First-principles data

NaCaBi (space group P-62m) was studied in DFT-HSE06, where its calculated energy gap equals 0.74 eV.

Within PBE+D3, trigonal Se (space group P3221) is found to have a unit-cell parameter a of 4.068 Å and a cell length c of 5.128 Å. In experiments on Se (P3221), a = 4.35, c = 4.95 Å (hexagonal, X-ray diffraction).